Calculated properties

Hf2Si (I4/mcm), (321) surface | r²SCAN | surface formation energy 2.5 J m-2